| crystal | space group | theory | result |
|---|---|---|---|
| Cu₄HfO₄ | P4₁22 | r2SCAN | cell volume V 456.5 Å³; number of formula units Z 4 |
| Ba₄Ti₃Si₃O₁₆ | Cmc2₁ | r2SCAN | unit cell volume (Z = 4) 1574 Å³ |
| PtPd | I4₁/amd | AM05 | unit cell volume 117.1 Å³; number of atoms in the cell 8; volume per atom 14.64 Å³ |
| Fe7Rh6 | R-3 | r2SCAN | unit cell volume (hexagonal axes, Z = 3) 517.1 Å³ |
| Cs2VSe3 | Cmcm | r2SCAN+rVV10 | unit-cell volume 805.7 Å³; number of formula units Z 4; volume per atom 33.57 Å³ |
| Cd2HgZnSe3S | Pmm2 | HSE06 | unit cell volume 212.6 Å³; number of atoms in the cell 8 |
| ThPa₂Hf₂P₅ | R3̄m | r2SCAN | unit cell volume (hexagonal axes, 30 atoms) 624.6 Å³ |
| Sc₂LiAgS₄ | Ima2 | MACE-MPA-0+D3(BJ) (machine-learned potential) | unit cell volume 579.2 Å³; number of formula units Z 4 |
| In₃Ga₂P₂As₃ | R3m | PBEsol | volume of the conventional unit cell (hexagonal axes, 30 atoms) 746.0 Å³ |
| Ti3Co5Al4 | Pmm2 | PBEsol | conventional cell volume 152.1 Å³; number of formula units Z 1 |
| Hf₂PdSi₂ | Immm | HSE06 | unit cell volume (Z = 2) 165.3 Å³ |
| Cu₅Ni₃ | Cmmm | r2SCAN | conventional cell volume 176.4 Å³; number of atoms in the cell 16; volume per atom 11.03 Å³ |